First-principles data

Q: What does HSE give for CsKMoF$_6$ in P$\bar{3}$1c?
A: The largest sphere-integrated Mo moment magnitude is 1.12 μB.

Task: estimate the HSE result for Pr$_5$Ta$_2$O$_{12}$ in C2/m (remark: 4f moments left out).
Answer: largest sphere-integrated Ta moment magnitude 0.17 μB